gallium (space group Cmce) | SevenNet-0 (machine-learned potential) (remark: doubtful: it relaxed to a cell whose proportions differ from the given one's by over 8%) | unit-cell volume 162.0 Å³ | number of atoms in the cell 8 | volume per atom 20.25 Å³
AlGa2In2P5 (space group Imm2) | GFN1-xTB (tight binding) | unit-cell volume 468.7 Å³ | number of formula units Z 2